DFT results

NbWMoC3 in Cm | r²SCAN | volume of the unit cell (12 atoms): 129.1 Å³
VMo in Fd-3m | HSE06 | volume of the unit cell (16 atoms): 226.2 Å³ | volume per atom: 14.14 Å³